Calculated properties

Q: What does r²SCAN give for ScCo<sub>3</sub>Ru<sub>3</sub>P<sub>4</sub> (space group P-6m2, #187)?
A: The formation energy relative to the convex hull is 18 meV per atom, the atomization energy per atom is 5.36 eV per atom, the electronic DOS g(E<sub>F</sub>) is 0.47 per eV per atom, the γ<sub>band</sub> is 12.2 mJ/(mol K²) and the theoretical density is 7.82 g/cm³.